Simulation summary

1. Ta₃Ni₄ in I4/mmm, tetragonal, ε_biax = -1.6% in the (110) plane: GGA-PBEsol V/N 13.2 Å³/atom
2. BeS(110)/OsSb₂(010) interface, coincidence cell 2: r2SCAN+rVV10 work per unit area to separate the interface into two free surfaces 0.184 J/m², d_min (film–substrate) 2.50 Å, interface dipole potential -0.415 eV